First-principles data

We ran DFT (LDA) on In3PbAl8 in No. 164 and found that its conventional cell volume is 235.1 Å³ and its number of formula units Z is 1.

When Ta5Se2 in No. 139 is calculated with r²SCAN+rVV10, the conventional cell volume (Z = 2) is 262.9 Å³ and the volume per atom is 18.78 Å³.